DFT results

Ba2CaBi2 (Cmc21), interstitial Ba by DD-RSH-CAM (remark: further charges may be stable) -> (2+/+) double donor level above the valence band 1.31 eV, (2+/+) double donor level below the conduction band 0.16 eV
Ag₂SnSe₂S (#36), N incorporated on the Se sublattice by r²SCAN+rVV10 with HSE06 band edges (remark: further charges may be stable) -> (0/−) acceptor level above the valence band 0.55 eV, (0/−) acceptor level below the conduction band 0.26 eV
ordered Mg₀.₇₅Zn₀.₂₅S (#215), interstitial H by DFT-HSE06 -> (+/−) transition level above the valence band 2.52 eV, (+/−) transition level below the conduction band 1.58 eV
HfSnSi2O7 (C2), V on Hf's site by DFT-HSE06 (remark: further charges may be stable) -> (+/−) transition level above the valence band 0.64 eV, (+/−) transition level below the conduction band 3.53 eV, (−/2−) double acceptor level above the valence band 2.29 eV, (−/2−) double acceptor level below the conduction band 1.87 eV, (2−/3−) triple acceptor level above the valence band 3.59 eV, (2−/3−) triple acceptor level below the conduction band 0.57 eV